When ordered Hg0.25Zn0.75S (P3m1, trigonal) is calculated with CHGNet 0.3.0 (machine-learned potential), the unit cell volume (8 atoms) is 174.6 Å³ and the volume per atom is 21.82 Å³.

We ran PBEsol on BaMgF2 (R-3m, rhombohedral) and found that its volume of the unit cell (hexagonal axes, Z = 3) is 276.0 Å³.

When Ti3S3Se2Te (R3, rhombohedral) is calculated with HSE06+D3(BJ), the unit cell volume (hexagonal axes) is 536.7 Å³ and the number of formula units Z is 3.

We ran PBEsol on ordered Mg0.4Cd0.6S0.6Se0.4 (R3m, rhombohedral) and found that its unit-cell volume (hexagonal axes) is 755.7 Å³, its number of atoms in the cell is 30 and its volume per atom is 25.19 Å³.

When WOF4 (P-1, triclinic) is calculated with r2SCAN+D4, the cell volume V (12 atoms) is 173.8 Å³ and the volume per atom is 14.48 Å³.

We ran PET-OMAD-S (machine-learned potential) on HgZn5S3Te3 (P3m1, trigonal) and found that its volume of the unit cell is 292.5 Å³ and its number of formula units Z is 1.

We ran PBEsol on anti-ThCr2Si2-type Gd2BiO2 and found that its conventional cell volume is 202.2 Å³ and its number of atoms in the cell is 10.

We ran PBEsol on SrAg2SiS3Se (P1, triclinic) and found that its cell volume V is 175.7 Å³ and its number of formula units Z is 1.